Computed values

NaInI$_2$ (space group R3m)
functional: hybrid DFT (HSE06)
calculated direct gap E$_g$^dir: 3.15 eV
calculated band gap including spin-orbit coupling: 2.53 eV
calculated lowest direct energy gap with spin–orbit effects: 3.02 eV

Zr$_5$Ga$_2$Sn (space group I4/mcm)
functional: DFT (r2SCAN)
mean net atomic charge of Zr from Bader analysis: 1.06 e
mean net atomic charge of Ga from Bader analysis: -1.66 e
mean net atomic charge of Sn from Bader analysis: -1.96 e

Ag3PSe4 (space group Pmn21), As on Se's site, site 4b at 0.23 0.64 0.5
functional: r2SCAN with HSE06 band edges
remark: further charges may be stable
ZPL (h⁺ capture at q = -1): 0.82 eV
reorganization energy for hole capture by the q = -1 defect: 0.15 eV
⟨ħω⟩ (h⁺ capture, initial q = -1): 32 meV
classical hole capture barrier from the configuration coordinate diagram (initial charge -1): 0.72 eV
vertical emission energy for radiative hole capture by the -1 state: 0.67 eV
emission FWHM at room temperature for hole capture in charge state -1: 0.22 eV

W2MnPtNi2 (space group P4mm)
functional: r2SCAN+SOC
remark: not the ground state
calculated bandgap energy: 0.00 eV